Simulation summary

Pd$_{12}$Y$_3$La [P4/mmm, #123], neutral native Pd interstitial (Pd$_{i}$), 32-atom cell, from the pure elements
functional: r²SCAN
formation energy E$_f$: 1.48 eV

Cu$_4$NiMg$_5$ [P4/mmm, #123]
functional: r²SCAN
bulk modulus of elasticity: 79.5 GPa